Computed values

ScPd3(111) covered by Ta2GaC(0001) by r2SCAN+rVV10 => work of separation 4.42 J/m², shortest distance across 2.56 Å, contact potential 0.502 eV
Cm AlGa3N4(010) [wurtzite (11-20)] on Pa-3 FeS2(100) by r2SCAN+rVV10 => work of separation 2.34 J/m², shortest distance across 2.18 Å, interface dipole 0.03 eV
ZnIn2Se4(100) covered by In(001) by r2SCAN+rVV10 (remark: this method failed a lab check: work of separation) => work of separation 0.57 J/m²
SnO2(100) covered by TeO3(01-12) by r2SCAN+rVV10 => work of separation 1.77 J/m², shortest distance across 1.90 Å, interface dipole 1.53 eV